DFT results

Task: estimate the r²SCAN result for Pd2MnSc in P4/mmm, tetragonal.
Answer: energy above hull (E_hull) 14 meV atom⁻¹, cohesion energy 4.58 eV per atom, total density of states (TDOS) at E_F 0.50 per eV per atom, γ_bare 4.72 mJ/(mol K²) and crystal density 8.06 g/cm3

Task: estimate the r²SCAN result for DyPt2Si in Pnma (remark: 4f levels left out).
Answer: energy above hull (E_hull) 0.0 meV atom⁻¹, total density of states (TDOS) at E_F 0.36 per eV per atom, γ_bare 3.40 mJ/(mol K²), crystal density 13.89 g/cm3 and formation energy E_f calculated with spin–orbit coupling (SOC) -1.233 eV per atom

Q: What does r²SCAN give for CuCaSrS3 in Cmcm, orthorhombic?
A: The energy above hull (E_hull) is 108 meV atom⁻¹, the cohesion energy is 4.40 eV per atom, the total density of states (TDOS) at E_F is 0.38 per eV per atom, the γ_bare is 5.40 mJ/(mol K²) and the crystal density is 3.51 g/cm3.

Q: What does r²SCAN give for Al2TaSc in Pmmm, orthorhombic?
A: The energy above hull (E_hull) is 96 meV atom⁻¹, the cohesion energy is 5.13 eV per atom, the total density of states (TDOS) at E_F is 0.51 per eV per atom, the γ_bare is 4.80 mJ/(mol K²), the crystal density is 6.56 g/cm3 and the formation energy E_f calculated with spin–orbit coupling (SOC) is -0.337 eV per atom.

Task: estimate the r²SCAN result for Ti4NiRu3 in Pmmm.
Answer: energy above hull (E_hull) 31 meV atom⁻¹, cohesion energy 5.98 eV per atom, total density of states (TDOS) at E_F 0.35 per eV per atom, γ_bare 6.56 mJ/(mol K²) and crystal density 8.08 g/cm3

Task: estimate the r²SCAN result for Pd6La2GeB in R-3m, rhombohedral.
Answer: energy above hull (E_hull) 51 meV atom⁻¹, cohesion energy 5.01 eV per atom, total density of states (TDOS) at E_F 0.68 per eV per atom, γ_bare 16.0 mJ/(mol K²) and crystal density 9.01 g/cm3

Q: What does r²SCAN give for Ni2LaSrGe4 in Amm2, orthorhombic?
A: The energy above hull (E_hull) is 1 meV atom⁻¹, the cohesion energy is 4.50 eV per atom, the total density of states (TDOS) at E_F is 0.43 per eV per atom, the γ_bare is 8.00 mJ/(mol K²) and the crystal density is 6.75 g/cm3.

Q: What does r²SCAN give for fcc Ru?
A: The energy above hull (E_hull) is 124 meV atom⁻¹, the cohesion energy is 6.17 eV per atom, the total density of states (TDOS) at E_F is 1.05 per eV per atom, the γ_bare is 2.48 mJ/(mol K²) and the crystal density is 12.38 g/cm3.
Experimentally, Ru (A3, P63/mmc) has a Sommerfeld coefficient of 2.8 mJ/(mol K²). Experimentally, Ru (P63/mmc) has a cohesive energy of 160 kcal/mol, or 6.94 eV per atom (298 K). Experimentally, Ru (hexagonal close packed, P63/mmc) has a density of 12.2 g/cm³.

Task: estimate the r²SCAN result for Ti2Ni4Cu3 in P-3m1.
Answer: energy above hull (E_hull) 81 meV atom⁻¹, cohesion energy 4.64 eV per atom, total density of states (TDOS) at E_F 0.46 per eV per atom, γ_bare 9.72 mJ/(mol K²) and crystal density 8.14 g/cm3

Q: What does r²SCAN give for Al2Pt2Y in I4/mmm, tetragonal?
A: The energy above hull (E_hull) is 4 meV atom⁻¹, the cohesion energy is 5.75 eV per atom, the total density of states (TDOS) at E_F is 0.50 per eV per atom, the γ_bare is 5.90 mJ/(mol K²), the crystal density is 9.60 g/cm3 and the formation energy E_f calculated with spin–orbit coupling (SOC) is -1.199 eV per atom.

Q: What does r²SCAN give for GaIrRuV in F-43m, cubic?
A: The energy above hull (E_hull) is 35 meV atom⁻¹, the cohesion energy is 5.75 eV per atom, the total density of states (TDOS) at E_F is 0.68 per eV per atom, the γ_bare is 6.40 mJ/(mol K²), the crystal density is 12.65 g/cm3 and the formation energy E_f calculated with spin–orbit coupling (SOC) is -0.514 eV per atom.

Q: What does r²SCAN give for Co3Ce2Ge5 in Ibam, orthorhombic?
A: The energy above hull (E_hull) is 2 meV atom⁻¹, the cohesion energy is 4.69 eV per atom, the total density of states (TDOS) at E_F is 0.67 per eV per atom, the γ_bare is 15.7 mJ/(mol K²) and the crystal density is 8.14 g/cm3.

Task: estimate the r²SCAN result for Nb3Ag2 in I4/mmm.
Answer: energy above hull (E_hull) 112 meV atom⁻¹, cohesion energy 4.90 eV per atom, total density of states (TDOS) at E_F 0.67 per eV per atom, γ_bare 7.85 mJ/(mol K²) and crystal density 9.29 g/cm3

Task: estimate the r²SCAN result for PtHoSi in Pnma, orthorhombic (remark: 4f levels left out).
Answer: energy above hull (E_hull) 8 meV atom⁻¹, total density of states (TDOS) at E_F 0.40 per eV per atom, γ_bare 2.85 mJ/(mol K²), crystal density 11.74 g/cm3 and formation energy E_f calculated with spin–orbit coupling (SOC) -1.288 eV per atom

Task: estimate the r²SCAN result for Al5Ru6Zr in Immm, orthorhombic.
Answer: energy above hull (E_hull) 4 meV atom⁻¹, cohesion energy 5.84 eV per atom, total density of states (TDOS) at E_F 0.79 per eV per atom, γ_bare 22.3 mJ/(mol K²) and crystal density 8.25 g/cm3

Q: What does r²SCAN give for WTa10 in C2/m, monoclinic?
A: The energy above hull (E_hull) is 13 meV atom⁻¹, the cohesion energy is 7.97 eV per atom, the total density of states (TDOS) at E_F is 1.10 per eV per atom, the γ_bare is 28.5 mJ/(mol K²), the crystal density is 16.89 g/cm3 and the formation energy E_f calculated with spin–orbit coupling (SOC) is -0.016 eV per atom.